{"formula": "Ba2Mg4Zn3Al", "sg": "P-4m2", "xc": "DFT (r2SCAN)", "magnitude of the Al quadrupole coupling constant [MHz]": 7.82, "highest Al NQR frequency [MHz]": 2.35}
{"formula": "Co₃Al₃Si", "sg": "#166", "xc": "DFT (r2SCAN)", "magnitude of the Al quadrupole coupling constant [MHz]": 11.6, "highest Al NQR frequency [MHz]": 3.34, "principal EFG component V_zz at the Si site [×10²¹ V/m²]": 3.40, "quadrupole asymmetry parameter for silicon": 0.00}